Computed values

Q: What does r2SCAN give for Co1 Fe1 Pt2 [P4/mmm]?
A: The calculated density is 15.38 g/cm^3, the formation energy with respect to competing phases is 54 meV/atom, the cohesive energy of the solid is 5.43 eV/atom and the electronic density of states at the Fermi level N(EF) is 0.65 per eV per atom.

Task: estimate the r2SCAN result for Sc4Ir7Si6 [Im-3m].
Answer: calculated density 10.89 g/cm^3, cohesive energy of the solid 6.66 eV/atom and electronic density of states at the Fermi level N(EF) 0.37 per eV per atom

Q: What does r²SCAN+rVV10 give for thorium oxysulfide (ThOS) [P4/nmm]?
A: The calculated density is 8.77 g/cm^3, the formation energy with respect to competing phases is -120 meV/atom and the cohesive energy of the solid is 7.50 eV/atom.
When ThOS (P4/nmm) is measured, the density is 8.78 g/cm³ (tetragonal).

Q: What does r²SCAN+rVV10 give for Cl2 In1 Tl1 [Pmmn]?
A: The calculated density is 5.87 g/cm^3 and the cohesive energy of the solid is 2.99 eV/atom.

Q: What does r2SCAN give for Be1 Si3 Y1 [I4mm]?
A: The calculated density is 3.71 g/cm^3, the cohesive energy of the solid is 4.52 eV/atom and the electronic density of states at the Fermi level N(EF) is 0.351 per eV per atom.

Task: estimate the r2SCAN result for L21 Fe2TiAl.
Answer: calculated density 6.26 g/cm^3, formation energy with respect to competing phases 40 meV/atom and electronic density of states at the Fermi level N(EF) 0.57 per eV per atom

Q: What does r2SCAN give for Ba3 Ca2 Ge3 [I-42m]?
A: The calculated density is 4.37 g/cm^3, the formation energy with respect to competing phases is 99 meV/atom, the cohesive energy of the solid is 3.36 eV/atom and the electronic density of states at the Fermi level N(EF) is 0.31 per eV per atom.

Q: What does r²SCAN+rVV10 give for potassium tellurite (K2TeO3) [P-3]?
A: The calculated density is 3.60 g/cm^3, the formation energy with respect to competing phases is 7 meV/atom and the cohesive energy of the solid is 3.82 eV/atom.

Task: estimate the PBE result for Al2 Fe1 Mn1 [Fm-3m].
Answer: calculated density 5.51 g/cm^3, formation energy with respect to competing phases 42 meV/atom, cohesive energy of the solid 4.18 eV/atom and electronic density of states at the Fermi level N(EF) 1.16 per eV per atom

Task: estimate the r²SCAN+D4 result for Bi1 O3 Y1 [P4/nmm].
Answer: calculated density 7.35 g/cm^3

Task: estimate the r²SCAN+rVV10 result for Cl2 Co1 O2 Sr2 [I4/mmm].
Answer: calculated density 4.58 g/cm^3, formation energy with respect to competing phases -10 meV/atom and cohesive energy of the solid 4.98 eV/atom

Q: What does PBEsol give for Mg1 Na1 O4 Rb1 Ti1 [I-4]?
A: The calculated density is 3.34 g/cm^3.

Q: What does r2SCAN give for As2 La2 Pt1 [P63/mmc]?
A: The calculated density is 8.13 g/cm^3, the formation energy with respect to competing phases is 7 meV/atom, the cohesive energy of the solid is 5.47 eV/atom and the electronic density of states at the Fermi level N(EF) is 0.13 per eV per atom.

Q: What does r2SCAN give for TiNbC [P3m1]?
A: The calculated density is 6.246 g/cm^3, the average nearest-neighbor distance is 2.153 angstrom, the a is 3.083 angstrom, the c-axis lattice parameter is 4.934 angstrom and the ⟨d⟩ from the Nb site to its 3 NNs is 2.187 angstrom.

Task: estimate the r²SCAN+rVV10 result for As1 Te5 W3 [R-3m].
Answer: calculated density 9.49 g/cm^3, formation energy with respect to competing phases 39 meV/atom and cohesive energy of the solid 4.60 eV/atom

Task: estimate the r2SCAN result for LiNbMoO6 [P-421m].
Answer: calculated density 4.80 g/cm^3, formation energy with respect to competing phases 7 meV/atom and cohesive energy of the solid 5.89 eV/atom